Calculated properties

At the r2SCAN+rVV10 level, Li3BaP2 (space group C2/m) shows a shear modulus of 31 GPa and a Young's modulus of 75 GPa.
According to r2SCAN+rVV10, Sc₃SbTe₂ (space group Immm) has a shear modulus of 38 GPa and a Young's modulus of 96 GPa.
At the DFT-r2SCAN level, the lead holmium aluminum oxide Pb₂HoAl₃O₈ (space group Pn3̄m) shows a shear modulus of 52.7 GPa, a Young's modulus of 136 GPa, a Poisson ratio of 0.29, a density of 6.25 g/cm³, a hydrostatic bulk modulus of 110 GPa and a universal anisotropy index of 0.61.
At the DFT-r2SCAN level, SmCu₄Al₈ intermetallic (space group I4/mmm) shows a shear modulus of 73.2 GPa, a Young's modulus of 181 GPa, a Poisson ratio of 0.23, a density of 5.24 g/cm³, a hydrostatic bulk modulus of 113 GPa and a universal anisotropy index of 0.02.
At the DFT-r2SCAN level, the zirconium cobalt nitride Zr₈Co₂N (space group C2/m) shows a shear modulus of 53.0 GPa, a Young's modulus of 138 GPa, a Poisson ratio of 0.30, a density of 6.89 g/cm³, a hydrostatic bulk modulus of 113 GPa and a universal anisotropy index of 0.32.
According to DFT-r2SCAN, the hafnium niobium germanide Hf₂Nb₃Ge₄ (space group Pnma) has a shear modulus of 94.2 GPa, a Young's modulus of 238 GPa, a Poisson ratio of 0.27, a density of 9.87 g/cm³, a hydrostatic bulk modulus of 169 GPa and a universal anisotropy index of 0.04.
According to DFT-r2SCAN, Mg₃Si₂As₄ (space group C2/c) has a shear modulus of 33.0 GPa, a Young's modulus of 83.2 GPa, a Poisson ratio of 0.26, a density of 3.87 g/cm³, a hydrostatic bulk modulus of 57.6 GPa and a universal anisotropy index of 0.68.
According to r2SCAN+U, the indium vanadium fluoride In₃VF₆ (space group Pnnm) has a shear modulus of 8.7 GPa, a Young's modulus of 23.6 GPa, a Poisson ratio of 0.35, a density of 4.63 g/cm³, a hydrostatic bulk modulus of 24.6 GPa and a universal anisotropy index of 5.2.
At the r2SCAN+rVV10 level, C₂₂H₁₈O₆ (space group C2) shows a shear modulus of 6.0 GPa, a Young's modulus of 15.9 GPa, a Poisson ratio of 0.33, a density of 1.53 g/cm³, a hydrostatic bulk modulus of 14.9 GPa and a universal anisotropy index of 4.2.
According to r2SCAN+U, FeTaMoO6 (space group P42nm) has a shear modulus of 84.4 GPa, a Young's modulus of 222 GPa, a Poisson ratio of 0.32, a density of 6.94 g/cm³, a hydrostatic bulk modulus of 203 GPa and a universal anisotropy index of 0.98.
At the r2SCAN+rVV10 level, C₂H₃CuN₄ (space group P2₁/c) shows a shear modulus of 13.2 GPa, a Young's modulus of 35.3 GPa, a Poisson ratio of 0.34, a density of 2.69 g/cm³, a hydrostatic bulk modulus of 26.1 GPa and a universal anisotropy index of 6.2.
According to r2SCAN+rVV10, C5H6N2O4 (space group P-1) has a shear modulus of 7.6 GPa, a Young's modulus of 19.9 GPa, a Poisson ratio of 0.31, a density of 1.71 g/cm³, a hydrostatic bulk modulus of 15.4 GPa and a universal anisotropy index of 5.9.
According to r2SCAN+rVV10, NiSnBi intermetallic (space group R3̄m) has a shear modulus of 18.3 GPa, a Young's modulus of 49.7 GPa, a Poisson ratio of 0.35, a density of 9.38 g/cm³, a hydrostatic bulk modulus of 53.2 GPa and a universal anisotropy index of 2.6.
According to DFT-r2SCAN, the thallium copper oxide TlCu₂O₂ (space group Imma) has a shear modulus of 11.7 GPa, a Young's modulus of 32.9 GPa, a Poisson ratio of 0.41, a density of 8.04 g/cm³, a hydrostatic bulk modulus of 59.7 GPa and a universal anisotropy index of 8.0.
According to DFT-r2SCAN, Yb₂IrIn₈ intermetallic (space group P4/mmm) has a shear modulus of 37.0 GPa, a Young's modulus of 93.4 GPa, a Poisson ratio of 0.26, a density of 9.39 g/cm³, a hydrostatic bulk modulus of 65.0 GPa and a universal anisotropy index of 0.11.
At the r2SCAN+rVV10 level, the cesium bismuth sulfide CsBi₅S₈ (space group C2/m) shows a shear modulus of 15.7 GPa, a Young's modulus of 41.0 GPa, a Poisson ratio of 0.31, a density of 5.94 g/cm³, a hydrostatic bulk modulus of 32.8 GPa and a universal anisotropy index of 1.5.